Within r²SCAN, Y4HfZn5 (P4/mmm) is found to have an interband contribution to ε$_2$ at 3 eV of 13 and an interband contribution to ε$_2$ at 5 eV of 5.3.